Simulation summary

crystal, space group, functional, avg. spin mag. moment per Cr integration sphere [μ_B]
CrNiRh, Imm2, DFT (r2SCAN), 2.49